Calculated properties

Crystal, Symmetry, Theory, "Bandgap (r2SCAN, SOC included) [eV]"
Os3Sn15O14, No. 8, r²SCAN with spin–orbit coupling, 1.95
Ba5Sb3F, No. 140, r²SCAN with spin–orbit coupling, 0.75